Simulation summary

formula  space group  functional  hole mass (along b) [m_e]
Cs2AmO2F4  C2/m, #12  DFT-r2SCAN  8.7
MoP2O8  P2_12_12, #18  r2SCAN+rVV10  37